- Pt2Pd3Li (#123): SevenNet-0 (machine-learned potential) unit cell volume 87.57 Å³, number of formula units Z 1, volume per atom 14.60 Å³
- K5Na3O4 (Amm2): HSE06 unit cell volume 453.8 Å³, number of formula units Z 2, volume per atom 18.91 Å³
- ZrTiCu (#107): r2SCAN unit cell volume (Z = 2) 103.3 Å³
- GaH2F (P4/mmm): PW91 unit cell volume 48.02 Å³, number of atoms in the cell 4, volume per atom 12.01 Å³